Calculated properties

Formula; Space group; System; Functional; Remark; Result
ClO4PbRe; Pmn21, no. 31; mobile holes (h⁺); HSE06 + spin-orbit coupling; -; "Seebeck coefficient at 900 K (doping 1e+18 per cm³) 789 μV/K; Seebeck coefficient at 900 K (doping 1e+19 per cm³) 591 μV/K; Seebeck coefficient at 900 K (doping 1e+20 per cm³) 393 μV/K; Seebeck coefficient at 900 K (doping 1e+21 per cm³) 200 μV/K"
MgBeSe2; I-42d; electrons; HSE06 + spin-orbit coupling; -; "Seebeck coefficient at 900 K (doping 1e+18 per cm³) -527 μV/K; Seebeck coefficient at 900 K (doping 1e+19 per cm³) -332 μV/K; Seebeck coefficient at 900 K (doping 1e+20 per cm³) -165 μV/K"
Ag2Ga2Se3Te; C2, no. 5; mobile holes (h⁺); HSE06 + spin-orbit coupling; -; "Seebeck coefficient at 900 K (doping 1e+18 per cm³) 647 μV/K; Seebeck coefficient at 900 K (doping 1e+19 per cm³) 450 μV/K; Seebeck coefficient at 900 K (doping 1e+20 per cm³) 266 μV/K; Seebeck coefficient at 900 K (doping 1e+21 per cm³) 120 μV/K"
zinc oxide (ZnO); P63mc, no. 186; mobile holes (h⁺); r²SCAN + spin-orbit coupling; The undoped crystal's own electrons and holes change the coefficient by 10 μV/K or more up to 10¹⁸ per cm³ at 900 K, and the second set's often at heavier doping and lower temperature too. Those values hang on the gap, and on giving electrons and holes the same relaxation time. r2SCAN usually makes a gap too narrow; "Seebeck coefficient at 900 K (doping 1e+18 per cm³) 716 μV/K; Seebeck coefficient at 900 K (doping 1e+19 per cm³) 604 μV/K; Seebeck coefficient at 900 K (doping 1e+20 per cm³) 408 μV/K; Seebeck coefficient at 900 K (doping 1e+21 per cm³) 220 μV/K"
B32 GaLi; -; conduction electrons; r²SCAN + spin-orbit coupling; The undoped crystal's own electrons and holes change the coefficient by 10 μV/K or more up to 10²¹ per cm³ at 300 K, up to 10²¹ at 600 K and up to 10²¹ at 900 K, and the second set's often at heavier doping and lower temperature too. Those values hang on the overlap, and on giving electrons and holes the same relaxation time. r2SCAN can close a real gap. HSE06 gives these bands no gap; "Seebeck coefficient at 900 K (doping 1e+18 per cm³) -11 μV/K; Seebeck coefficient at 900 K (doping 1e+19 per cm³) -12 μV/K; Seebeck coefficient at 900 K (doping 1e+20 per cm³) -21 μV/K; Seebeck coefficient at 900 K (doping 1e+21 per cm³) -79 μV/K"
NaCdAs; Pnma; electrons; HSE06 + spin-orbit coupling; -; "Seebeck coefficient at 900 K (doping 1e+18 per cm³) -117 μV/K; Seebeck coefficient at 900 K (doping 1e+19 per cm³) -103 μV/K"
4H-cadmium bromide; -; mobile holes (h⁺); r²SCAN + spin-orbit coupling; -; "Seebeck coefficient at 900 K (doping 1e+18 per cm³) 836 μV/K; Seebeck coefficient at 900 K (doping 1e+19 per cm³) 638 μV/K; Seebeck coefficient at 900 K (doping 1e+20 per cm³) 440 μV/K; Seebeck coefficient at 900 K (doping 1e+21 per cm³) 246 μV/K"
Ca2Ge3O8; C2/m, no. 12; mobile holes (h⁺); r²SCAN + spin-orbit coupling; -; "Seebeck coefficient at 900 K (doping 1e+18 per cm³) 850 μV/K; Seebeck coefficient at 900 K (doping 1e+19 per cm³) 652 μV/K; Seebeck coefficient at 900 K (doping 1e+20 per cm³) 453 μV/K; Seebeck coefficient at 900 K (doping 1e+21 per cm³) 254 μV/K"
Be2N3P; Cmc21, no. 36; mobile holes (h⁺); r²SCAN + spin-orbit coupling; -; "Seebeck coefficient at 900 K (doping 1e+18 per cm³) 755 μV/K; Seebeck coefficient at 900 K (doping 1e+19 per cm³) 557 μV/K; Seebeck coefficient at 900 K (doping 1e+20 per cm³) 362 μV/K; Seebeck coefficient at 900 K (doping 1e+21 per cm³) 196 μV/K"
ordered Ga0.25Al0.75P; P-43m, no. 215; conduction electrons; r²SCAN + spin-orbit coupling; -; "Seebeck coefficient at 900 K (doping 1e+18 per cm³) -661 μV/K; Seebeck coefficient at 900 K (doping 1e+19 per cm³) -463 μV/K; Seebeck coefficient at 900 K (doping 1e+20 per cm³) -268 μV/K; Seebeck coefficient at 900 K (doping 1e+21 per cm³) -107 μV/K"
lithium uranate (Li2UO4); Pnma, no. 62; conduction electrons; r²SCAN + spin-orbit coupling; "The undoped crystal's own electrons and holes change the coefficient by 10 μV/K or more up to 10¹⁸ per cm³ at 900 K, and the second set's often at heavier doping and lower temperature too. Those values hang on the gap, and on giving electrons and holes the same relaxation time. r2SCAN usually makes a gap too narrow; The electrons are so heavy that they may hop rather than move in bands, which the calculation assumes"; "Seebeck coefficient at 900 K (doping 1e+18 per cm³) -857 μV/K; Seebeck coefficient at 900 K (doping 1e+19 per cm³) -668 μV/K; Seebeck coefficient at 900 K (doping 1e+20 per cm³) -469 μV/K; Seebeck coefficient at 900 K (doping 1e+21 per cm³) -268 μV/K"
Ba3Bi2O6; I4/mmm, no. 139; conduction electrons; HSE06 + spin-orbit coupling; -; "Seebeck coefficient at 900 K (doping 1e+18 per cm³) -441 μV/K; Seebeck coefficient at 900 K (doping 1e+19 per cm³) -499 μV/K; Seebeck coefficient at 900 K (doping 1e+20 per cm³) -304 μV/K; Seebeck coefficient at 900 K (doping 1e+21 per cm³) -106 μV/K"